Calculated properties

| formula | space group | system | theory | remark | result |
|---|---|---|---|---|---|
| monoclinic PdCuAu4 | C2/m, monoclinic | - | r2SCAN | - | Vzz(Pd) 1.20 ×10²¹ V/m²; (Vxx − Vyy)/Vzz at the Pd site 0.87; absolute value of eQV_zz/h at the palladium nucleus 19.1 MHz; position of the highest-frequency peak in the palladium NQR spectrum 5.16 MHz; Vzz(Cu) -0.67 ×10²¹ V/m²; (Vxx − Vyy)/Vzz at the Cu site 0.90 |
| NZP-type SrZr4(PO4)6 | - | zirconium self-interstitial (Zr_i), in the growth that favours it most | r²SCAN with HSE06 band edges | further charges may be stable | energy of formation for net charge +4 with the electron chemical potential at the VBM -9.26 eV; energy of formation for net charge +3 with the electron chemical potential at the VBM -6.69 eV; energy of formation for net charge +2 with the electron chemical potential at the VBM -3.12 eV; energy of formation for net charge +1 with the electron chemical potential at the VBM 1.98 eV; energy of formation for net charge 0 with the electron chemical potential at the VBM 7.87 eV |
| orthorhombic Y2GeP | Cmcm, orthorhombic | - | r2SCAN | - | CIE L* 67; a* 0.00; yellowness (b*) -7; C* value in CIELAB color space 7 |
| cubic Ba2YCrO6 | Fm-3m, cubic | - | r²SCAN+U | - | Vzz(Cr) -9.93 ×10²¹ V/m²; (Vxx − Vyy)/Vzz at the Cr site 0.00; absolute value of eQV_zz/h at the chromium nucleus 36.0 MHz; position of the highest-frequency peak in the chromium NQR spectrum 18.0 MHz; Vzz(O) 3.18 ×10²¹ V/m²; (Vxx − Vyy)/Vzz at the O site 0.74 |
| orthorhombic Co6AgRu2Al6 | Fmmm, orthorhombic | - | PBEsol+DMFT | - | calculated bandgap 0.0 eV |
| CaBi2TiO6 | R3 | - | r2SCAN | - | me* 2.40 m0 |
| hexagonal TaNi6In | P-6m2, hexagonal | - | PBEsol | - | lowest optical-branch frequency at the BZ center (negative for an imaginary mode) 93.61 1/cm; basal-plane ρe-ph at 300 K 47.98 uOhm cm; ρph(300 K) along c 21.61 uOhm cm; λ 0.182; conduction-electron mean free path at 300 K 10.88 nm |
| tetragonal PuNBr | P4/nmm, tetragonal | - | r²SCAN+rVV10 | - | energy above the ground-state hull 0.0 meV atom⁻¹; cohesive energy 5.09 eV/atom; theoretical density 9.33 g cm⁻³; ΔHf (incl. SOC) -1.793 eV/atom |
| hexagonal Sr2PtAl3 | P63/mmc, hexagonal | - | r2SCAN | - | worst-axis ρ0λ 46.2 ×10⁻¹⁶ Ω m² |
| ScPt5P | P4/mmm | - | r2SCAN | - | Fermi-level DOS including spin-orbit effects 0.16 per eV per atom; E_coh with spin-orbit coupling 5.60 eV/atom |
| Ba3PtO4 | I4/mmm | +0.5% biaxial strain in the (001) plane | PBEsol | - | lowest optical-branch frequency at the BZ center (negative for an imaginary mode) 24.65 1/cm; one-third of the trace of the high-frequency dielectric tensor 5.651; directionally averaged long-wavelength refractive index 2.377; birefringence Δn (ne − no) -0.239 |
| tetragonal BaSr3Sb2O | I4mm, tetragonal | - | PBEsol | - | me* 0.17 m0 |